Simulation summary

We ran r2SCAN+rVV10 with HSE06 band edges on nitrogen incorporated on the sulfur sublattice in Sr4SeS3 (space group C2/m, monoclinic) (site 4i at 0.25 0 0.75) (remark: further charges may be stable) and found that its unpaired electrons (charge +2) is 1, its unpaired electrons (charge 0) is 1 and its unpaired electrons (charge -1) is 0.00.

When hole-type charge carriers in bismuth titanium oxide Bi4Ti3O12 (space group Pc, monoclinic) is calculated with HSE06 with spin–orbit coupling, the Seebeck coefficient at 900 K (doping 1e+18 per cm³) is 785 μV/K, the Seebeck coefficient at 900 K (doping 1e+19 per cm³) is 587 μV/K, the Seebeck coefficient at 900 K (doping 1e+20 per cm³) is 388 μV/K and the Seebeck coefficient at 900 K (doping 1e+21 per cm³) is 190 μV/K.

We ran r²SCAN on BaMg4Ga (space group Pmma) and found that its mean energy of a set of vacancies is 1.04 eV.

When chalcopyrite AgAlS2 is calculated with GGA-PBEsol, the lowest optical phonon at the zone centre (negative if imaginary) is 34.90 cm⁻¹ and the lattice thermal conductivity along the c axis at 300 K is 1.185 W/(m K).

When the cadmium beryllium selenide Cd4BeSe5 (space group I-4, tetragonal) is calculated with r2SCAN+rVV10 and r2SCAN, the largest longitudinal e is 0.23 C/m², the largest longitudinal d is 4.2 pC/N, the largest shear d is 7.4 pC/N, the size of hydrostatic d is 0.0 pC/N, the largest longitudinal g is 48.3 mV m/N and the largest thickness coupling k2 is 0.6 %.

When the dysprosium nickel antimonide Dy5Ni2Sb (space group I4/mcm, tetragonal) is calculated with r²SCAN, the plasma energy (a) is 2.0 eV and the plasma energy (c) is 2.2 eV.

When the Zr-Cu-Ga compound Zr4CuGa3 (space group Pmm2, orthorhombic) is calculated with r²SCAN, the states at the Fermi level is 0.88 per eV per atom.

We ran r²SCAN on the Ca-Ag-Zn compound Ca3Ag2Zn (space group Cmmm, orthorhombic) and found that its calculated band gap is 0.00 eV.

We ran r2SCAN+U on Cr4OF11 (space group C2, monoclinic) and found that its mean electron mass is 27.00 electron masses.

We ran r²SCAN on BiB3S6 (space group P1, triclinic) and found that its mean Bader charge (Bi) is 1.33 e, its mean Bader charge (B) is 1.59 e and its mean Bader charge (S) is -1.02 e.

We ran r²SCAN on the Zr-Rh-In compound ZrRhIn (space group Pnma, orthorhombic) and found that its field gradient Vzz (In) is 9.41 ×10²¹ V/m², its field gradient's asymmetry (In) is 0.86, its quadrupole coupling size (In) is 176 MHz and its highest NQR line (In) is 27.4 MHz.

When the Sc-Fe-Co compound ScFeCo4 (space group F-43m, cubic) is calculated with r²SCAN, the log moment slope with log volume is 0.65 and the hydrostatic bulk modulus is 165 GPa.

We ran r²SCAN on the Nb-Ni-Ga compound Nb2NiGa3 (space group P63/mmc, hexagonal) and found that its states at the Fermi level is 0.30 per eV per atom.

When C2H7CuNO6P2 (space group P21/c) is calculated with r2SCAN+rVV10 shifted to the HSE06 gap, the refractive index at long wavelengths is 1.62, the electronic permittivity is 2.61, the refractive index at 589 nm is 1.63, the birefringence at long wavelengths is 0.048, the birefringence at 589 nm is 0.052 and the Abbe number is 65.

When the Ta-Nb-In compound TaNb6In (space group Pm-3, cubic) is calculated with r²SCAN, the states at the Fermi level per eV per atom of its element (Ta 5d) is 0.62, the states at the Fermi level per eV per atom of its element (Nb 4d) is 0.75, the states at the Fermi level per eV per atom of its element (In 5s) is 0.014 and the states at the Fermi level per eV per atom of its element (In 5p) is 0.12.

When a (201) slab of B20 RhGe is calculated with r²SCAN, the work function is 4.76 eV.

When the lithium copper mercury fluoride Li2CuHgF6 (space group P21/c, monoclinic) is calculated with r2SCAN+U, the largest spin moment within a sphere is 0.80 μB and the best other order less best altermagnet is -0.6 meV per magnetic atom.

We ran r2SCAN+rVV10 on PtGeSeS2 (space group C2/m, monoclinic) and found that its rms displacement at 298 K (Se, a) is 0.136 Å, its rms displacement at 298 K (Se, b) is 0.085 Å, its rms displacement at 298 K (Se, c) is 0.095 Å, its rms displacement at 298 K (S, a) is 0.150 Å, its rms displacement at 298 K (S, b) is 0.086 Å and its rms displacement at 298 K (S, c) is 0.106 Å.

We ran r2SCAN with spin–orbit coupling on Cu2GaBSe4 (space group I-4, tetragonal) and found that its undoped Seebeck coefficient with scattering by density of states (900 K) is -678 μV/K.

We ran r²SCAN on the lanthanum rhodium iridium boride La2Rh2Ir3B4 (space group Fmmm, orthorhombic) and found that its energy of formation is -0.82 eV per atom.

When the indium aluminum nitride InAlN2 (space group R-3m, rhombohedral) (+3.6% biaxial strain in the (0001) plane) is calculated with DFT-LDA, the volume is 10.8 Å³ per atom.

When the Li-Ta-Pt-Hg compound LiTaPtHg (space group F-43m, cubic) is calculated with DFT-LDA, the energy of formation is -0.30 eV per atom.

When electrons as charge carriers in magnesium scandium niobium nitride Mg2ScNbN4 (space group P2/m, monoclinic) is calculated with r2SCAN with spin–orbit coupling (remark: The undoped crystal's own electrons and holes change the coefficient by 10 μV/K or more up to 10¹⁸ per cm³ at 600 K and up to 10¹⁹ at 900 K, and the second set's often at heavier doping and lower temperature too. Those values hang on the gap, and on giving electrons and holes the same relaxation time. r2SCAN usually makes a gap too narrow. HSE06 gives these bands a gap of 1.08 eV), the highest power factor over relaxation time (300 K) is 3.4 ×10¹⁰ W/(m K² s), the highest power factor over relaxation time (600 K) is 12 ×10¹⁰ W/(m K² s) and the highest power factor over relaxation time (900 K) is 24 ×10¹⁰ W/(m K² s).

When the magnesium zirconium nitride MgZr3N4 (space group I4/mmm, tetragonal) is calculated with r2SCAN+rVV10, the energy of formation is -1.87 eV per atom.